orthorhombic TaPt3 [Pmmn] | r2SCAN meta-GGA | cell volume V (8 atoms): 124.7 Å³
monoclinic KLiP2O6 [P21/c] | r2SCAN+rVV10 | volume of the unit cell: 1078 Å³ | number of formula units Z: 8 | volume per atom: 13.47 Å³